Simulation summary

PBE+D3(BJ) run on Pd3P2S8 in P-3m1, #164 finished: unit cell volume (Z = 1) = 289.8 Å³
r²SCAN+rVV10 run on Fr2RbK3H6 in Cm, #8 finished: cell volume V = 629.9 Å³, number of formula units Z = 2, volume per atom = 26.25 Å³
AM05 run on TiO2-II finished: conventional cell volume = 122.4 Å³, number of atoms in the cell = 12, volume per atom = 10.20 Å³
r2SCAN run on La2TcO5 in P21/m finished: unit cell volume (Z = 2) = 265.4 Å³
r²SCAN+U run on grattarolaite (Fe3O3(PO4)) finished: unit cell volume (hexagonal axes) = 383.8 Å³, number of atoms in the cell = 33
vdW-DF3-opt2 run on hcp Lu finished: volume of the unit cell (2 atoms) = 55.70 Å³
MACE-MPA-0 (machine-learned potential) run on MgCu2O3 in Cmc21, #36 finished: unit cell volume = 285.7 Å³, number of formula units Z = 4, volume per atom = 11.90 Å³
PBEsol run on Sc2Cu in I4/mmm, #139 finished: cell volume (6 atoms) = 115.6 Å³
r2SCAN run on rock-salt HfN in Fm-3m, #225 finished: volume of the conventional unit cell = 91.81 Å³, number of atoms in the cell = 8
r2SCAN run on NaTiO(PO4) in Cc, #9 finished: unit-cell volume (32 atoms) = 360.6 Å³
r2SCAN run on ErGa in Cmcm finished: unit cell volume (Z = 4) = 185.7 Å³
r²SCAN+D4 run on InGa3Se4 in P21/m finished: cell volume = 415.1 Å³, number of formula units Z = 2
r2SCAN run on HoIr2P2 in I4/mmm, #139 finished: cell volume V (10 atoms) = 154.1 Å³, volume per atom = 15.41 Å³
LDA run on Sb2S3 in R-3m, #166 finished: cell volume V (hexagonal axes) = 341.1 Å³, number of formula units Z = 3
PET-MAD-S 1.6 (machine-learned potential) run on vacancy-ordered double perovskite Rb2PtCl6 finished: cell volume (Z = 4) = 1000 Å³, volume per atom = 27.79 Å³
r2SCAN run on MgSnO3 in Cmcm, #63 finished: volume of the unit cell = 216.3 Å³, number of formula units Z = 4
r²SCAN+D3(BJ) run on B3 AlP finished: volume of the unit cell (Z = 4) = 162.6 Å³
LDA run on Ag2F in P-3m1, #164 finished: unit cell volume = 41.08 Å³, number of formula units Z = 1, volume per atom = 13.69 Å³
LDA run on Zr2S in P63/mmc, #194 finished: volume of the conventional unit cell (Z = 2) = 115.9 Å³, volume per atom = 19.32 Å³
r2SCAN run on zinc-blende InSb in F-43m, #216 finished: unit cell volume = 281.7 Å³, number of formula units Z = 4
r2SCAN run on LiNa2F6 in P321, #150 finished: unit-cell volume = 99.46 Å³, number of atoms in the cell = 9
vdW-DF run on SnO in Pmn21 finished: conventional cell volume (4 atoms) = 88.40 Å³
HISS run on MoW6Al in C2/m finished: unit-cell volume = 247.8 Å³, number of atoms in the cell = 16
PBEsol run on MgCu2In in Fm-3m, #225 finished: unit cell volume (16 atoms) = 246.3 Å³, volume per atom = 15.39 Å³